Simulation summary

Y$_{6}$AuS$_{5}$ [No. 12]
functional: DFT (r2SCAN)
theoretical band gap with SOC: 0.00 eV

Cs$_{2}$PbHgF$_{6}$ [No. 225]
functional: DFT (r2SCAN)
energy above the convex hull: 3 meV atom⁻¹
cohesive energy: 3.45 eV per atom
volumetric mass density: 6.28 g cm⁻³
formation energy per atom including spin-orbit coupling: -2.412 eV per atom

VWSn [I4/mmm]
functional: DFT (r2SCAN)
C$_{11}$: 267 GPa
C$_{12}$: 111 GPa
C$_{13}$: 100 GPa
C$_{33}$: 223 GPa
C$_{44}$: 75.2 GPa
C$_{66}$: 88.2 GPa

Hf2TiO6 [P42/mnm]
functional: GW (G0W0 from r²SCAN)
theoretical direct gap E$_{g}$^dir: 4.65 eV
QP renormalization factor Z$_{VBM}$: 0.75
CBM quasiparticle weight Z: 0.74
theoretical band gap with SOC: 4.63 eV
theoretical SOC-corrected minimum direct gap: 4.65 eV

IrBr$_{2}$F$_{2}$ [No. 65]
functional: r²SCAN+rVV10
theoretical band gap with SOC: 0.00 eV

Ni$_{2}$RhTe$_{4}$ [No. 2]
functional: DFT (r2SCAN)
imaginary part of the dielectric constant due to interband transitions at 0.5 eV: 59
imaginary part of the dielectric constant due to interband transitions at 0.75 eV: 35
imaginary part of the dielectric constant due to interband transitions at 1 eV: 28
imaginary part of the dielectric constant due to interband transitions at 1.25 eV: 24
imaginary part of the dielectric constant due to interband transitions at 1.5 eV: 23
imaginary part of the dielectric constant due to interband transitions at 2 eV: 19

Si(100) covered by SrNbO$_{3}$(010)
functional: r²SCAN+rVV10
remark: this method failed a lab check: work of separation
ideal work of separation (W$_{sep}$): 2.28 J/m2

Pt$_{2}$AuCu [No. 166]
functional: EAM (force field)
elastic stiffness coefficient c$_{44}$: 34.66 GPa
Poisson's ratio (Voigt–Reuss–Hill average): 0.399
v$_{L}$ (polycrystal): 3.757 km s⁻¹
transverse sound velocity v$_{t}$ of the polycrystalline aggregate: 1.543 km s⁻¹
Θ$_{D}$ (elastic): 213.1 K

Li2TaNbO6 [R3], interstitial S
functional: the study of a defect in HSE06 (with r²SCAN's lattice and size correction)
donor level below the CBM (HSE06): 1.87 eV
defect acceptor charge transition level (CTL) relative to E$_{V}$ from the HSE06 hybrid functional: 3.70 eV
ionisation energy of the defect's deepest level with respect to the nearer band edge (HSE06): 2.14 eV

Ca2InGaS5 [Cmc21]
functional: DFT (r2SCAN)
V$_{zz}$ at the In nucleus: 2.82 ×10²¹ V/m²
In-site field-gradient asymmetry parameter: 0.42
magnitude of C$_{Q}$(In): 52.7 MHz
highest In NQR frequency: 8.65 MHz
V$_{zz}$ at the Ga nucleus: -4.02 ×10²¹ V/m²
Ga-site field-gradient asymmetry parameter: 0.64

Cs$_{3}$RbZn$_{2}$Cl$_{8}$ [No. 164]
functional: r²SCAN+rVV10 shifted to the HSE06 gap
lowest photon energy with direct absorption coefficient α$_{dir}$ ≥ 1 μm⁻¹: 6.11 eV
theoretical absorption onset relative to the band gap: 0.04 eV
lowest photon energy with direct absorption coefficient α$_{dir}$ ≥ 10 μm⁻¹: 7.03 eV
optical absorption coefficient for vertical transitions at a wavelength of 589 nm: 0.00 per μm
theoretical maximum power conversion efficiency of a 0.5 μm thick solar cell from direct absorption: 0.0 %

Bi$_{2}$SiO$_{5}$(100) covered by YPt$_{2}$(100)
functional: r²SCAN+rVV10
shortest film–substrate distance: 2.18 Å

Zn2SnSiAs4 [I-42m]
functional: HSE06 + spin-orbit coupling
intrinsic Seebeck coefficient at 600 K: -299 μV K⁻¹
intrinsic Seebeck coefficient at 900 K: -202 μV K⁻¹

m-zirconia, pair made of interstitial F and a La atom occupying a Zr lattice site
functional: hybrid DFT (HSE06)
remark: La_Zr–F_i(+1) can rearrange into a lower defect; the host may rearrange around La_Zr–F_i(+1); a lower state of La_Zr–F_i(+1) may be missing; the host may rearrange around La_Zr(+2); F_i(+1) can rearrange into a lower defect; F_i can rearrange into a lower defect
E$_{bind}$ (Fermi level at the host's own trapped hole's level, positive = bound): 2.10 eV

Gd$_{3}$ScO$_{6}$ [No. 36]
functional: DFT (r2SCAN)
total magnetic moment per atom: 0.00 μ_B/atom

RbNaAgSb [P21/m], 121Sb Mössbauer spectrum
functional: r²SCAN+rVV10
Sb IS vs. InSb: 1.08 mm/s
signed quadrupole coupling constant (QCC) of Sb: -3.47 mm/s
V$_{zz}$ at the Sb nucleus: 7.92 ×10²¹ V/m²
Sb-site field-gradient asymmetry parameter: 0.96